Simulation summary

We ran r2SCAN on MnCoIrSi (space group F4̄3m) and found that its C11 is 323 GPa, its C12 is 200 GPa and its C44 is 128 GPa.

When ScPt₂ZnGa₂ (space group P3̄m1) is calculated with r2SCAN, the formation energy is -0.80 eV/atom.